Calculated properties

VTeSe₄ (No. 12) was studied in r2SCAN+rVV10, where its exfoliation energy equals 18.8 meV/Å^2, its exfoliation energy per atom equals 76 meV per atom, its exfoliation energy for a more favorable stacking order equals 19.9 meV/Å^2, its density of states D(E_F) of the free-standing layer equals 0.17 per eV per atom and its band overlap energy of an isolated layer equals 0.33 eV. YCu₃Zn (No. 107) was studied in r²SCAN, where its CIE 1976 lightness equals 85, its a* (CIELAB colour) equals 3, its color parameter b* equals 17 and its CIE 1976 a,b chroma equals 17.